According to r2SCAN meta-GGA, PbRhLi₂ (F4̄3m, No. 216) has a unit-cell volume of 258.2 Å³, a number of atoms in the cell of 16 and a volume per atom of 16.14 Å³.